DFT results

We ran r²SCAN+U+rVV10 on SrCrTeO6 in C2 and found that its M_tot per f.u. is 0.00 μB.